Compound & Symmetry & Functional & Result \\
\hline
TiNi4Cu & F-43m & DFT-PBEsol & unit cell volume 275.7 Å³; number of formula units Z 4 \\
Lu & P6$_3$/mmc & rev-vdW-DF2 & unit-cell volume 56.00 Å³; number of atoms in the cell 2 \\
SrCrTe$_2$ & Cmcm & r²SCAN+rVV10 & volume of the conventional unit cell (Z = 4) 508.6 Å³ \\
Zr$_5$NiSb$_3$ & P6$_3$/mcm & DFT-r2SCAN & cell volume (Z = 2) 371.7 Å³; volume per atom 20.65 Å³ \\
ordered BaGa$_2$Se$_{0.5}$S$_{1.5}$Te$_2$ & Pm & DFT-PBEsol & unit cell volume (14 atoms) 426.5 Å³; volume per atom 30.46 Å³ \\
SrBi$_2$O$_4$ & R$\bar{3}$m & PET-MAD-S 1.6+D3(BJ) (machine-learned potential) & volume of the conventional unit cell (hexagonal axes, Z = 3) 402.2 Å³ \\
Hf$_2$ZrPt$_2$Se$_{10}$ & Cm & PET-MAD-S 1.6+D3(BJ) (machine-learned potential) & unit cell volume (30 atoms) 718.0 Å³ \\
ordered InSb$_{0.25}$As$_{0.75}$ & Cm & PET-MAD-S 1.6 (machine-learned potential) & cell volume V (32 atoms) 957.8 Å³; volume per atom 29.93 Å³ \\
In4NAs3 & P3m1 & DFT-PBEsol & unit cell volume (Z = 1) 198.1 Å³; volume per atom 24.76 Å³ \\
Na2FeIrO6 & R3 & r²SCAN+U & unit-cell volume (hexagonal axes, 30 atoms) 367.5 Å³ \\
LiLa$_4$AuO$_8$ & Cmmm & DFT-PBEsol & cell volume (Z = 2) 403.9 Å³ \\
ordered Ti$_2$W$_{0.5}$Mo$_{0.5}$Ga & P4/mmm & DFT-r2SCAN & unit-cell volume 124.8 Å³; number of atoms in the cell 8; volume per atom 15.60 Å³ \\
CdZn$_3$S$_2$Se$_2$ & P3m1 & Stillinger-Weber (force field) & cell volume 179.7 Å³; number of formula units Z 1 \\
Hf$_3$ZrSe$_{12}$ & Cm & r²SCAN+D3(BJ) & volume of the unit cell 757.4 Å³; number of formula units Z 2 \\
TaAu$_3$Al$_2$ & P4/mmm & revTPSS & unit-cell volume (Z = 1) 97.42 Å³ \\
2H-Si$_{0.5}$Ge$_{0.5}$ & - & GFN1-xTB (tight binding) & cell volume V 92.64 Å³; number of atoms in the cell 4; volume per atom 23.16 Å³ \\
KNb3O8 & Cmcm & r²SCAN+D3 & volume of the conventional unit cell 716.2 Å³; number of atoms in the cell 48; volume per atom 14.92 Å³ \\
MnFe$_6$Ni & P4/mmm & MACE-MPA-0 (machine-learned potential) & conventional cell volume (8 atoms) 93.22 Å³; volume per atom 11.65 Å³ \\
VRh2 & Pnma & DFT-r2SCAN & unit-cell volume 163.3 Å³; number of formula units Z 4 \\
RbAg$_2$AsS$_4$ & I222 & DFT-HSE06 & unit cell volume (16 atoms) 420.8 Å³; volume per atom 26.30 Å³ \\
Ga$_2$AlAs$_3$ & P6$_3$mc & AM05 & unit cell volume (Z = 2) 274.4 Å³ \\
Pd$_4$CuInGe & P4/mmm & DFT-r2SCAN & unit cell volume (Z = 1) 110.0 Å³ \\
Ta$_2$Co & I4/mcm & TM & unit-cell volume (Z = 4) 182.6 Å³ \\
CaFeCoP$_2$ & I$\bar{4}$m2 & PET-OMat-S (machine-learned potential) & unit cell volume 143.9 Å³; number of atoms in the cell 10 \\
ZrHfC2 & R-3m & DFT-PBEsol & unit-cell volume (hexagonal axes) 149.6 Å³; number of atoms in the cell 12; volume per atom 12.47 Å³ \\
CaAuZn2Si & I4mm & MACE-MPA-0 (machine-learned potential) & cell volume 191.2 Å³; number of atoms in the cell 10 \\
La2Pd4Ga5 & Fmmm & DFT-r2SCAN & cell volume (Z = 4) 847.0 Å³ \\
CrTh$_2$VS$_6$ & P2$_1$/c & DFT-r2SCAN & unit cell volume (20 atoms) 412.0 Å³ \\
SnZnO$_2$ & Pm & PBE+D3(BJ) & unit cell volume 72.87 Å³; number of formula units Z 1; volume per atom 18.22 Å³ \\
Sr$_2$HfReO$_6$ & Fm$\bar{3}$m & DFT-r2SCAN & volume of the unit cell (40 atoms) 531.2 Å³; volume per atom 13.28 Å³ \\
LaNiAl & P$\bar{6}$2m & DFT-PBEsol & volume of the conventional unit cell (9 atoms) 174.1 Å³ \\
Pt$_8$Ag & I4/mmm & EAM (force field) & cell volume V 280.6 Å³; number of atoms in the cell 18 \\